Computed values

[MACE-MPA-0 (machine-learned potential)] Cd5STeSe3 (Cm): volume of the unit cell = 483.3 Å³, number of formula units Z = 2, volume per atom = 24.16 Å³
[DFT-r2SCAN] MgCoNi (Amm2): volume of the unit cell = 312.5 Å³, number of atoms in the cell = 24
[r2SCAN+U] Rb2UCl4F2 (C2/m): volume of the unit cell (Z = 2) = 529.7 Å³
[PBE+D3(BJ)] Cd2AsBr (R3m): volume of the unit cell (hexagonal axes, 12 atoms) = 370.0 Å³
[DFT-r2SCAN] Zn4Se3SF4 (P1): volume of the unit cell (12 atoms) = 247.9 Å³, volume per atom = 20.66 Å³
[GFN1-xTB (tight binding)] In6PAs5 (P3m1): volume of the unit cell = 334.1 Å³, number of atoms in the cell = 12
[DFT-PBE] Ta6CAsN4 (Pm): volume of the unit cell (Z = 1) = 155.8 Å³
[PET-OMAD-S (machine-learned potential)] Hf2Al (I4/mcm): volume of the unit cell = 237.4 Å³, number of atoms in the cell = 12
[DFT (LDA)] CsRbCu2F6 (I422) (remark: doubtful: it relaxed to a cell whose proportions differ from the given one's by over 8%): volume of the unit cell = 262.2 Å³, number of formula units Z = 2, volume per atom = 13.11 Å³
[DFT-r2SCAN] HfTi2Fe9 (R-3m): volume of the unit cell (hexagonal axes, 36 atoms) = 481.7 Å³, volume per atom = 13.38 Å³
[vdW-DF] beta-copper pyrophosphate: volume of the unit cell = 258.7 Å³, number of atoms in the cell = 22
[DFT-r2SCAN] MgSc2SiO6 (R-3): volume of the unit cell (hexagonal axes, 30 atoms) = 295.1 Å³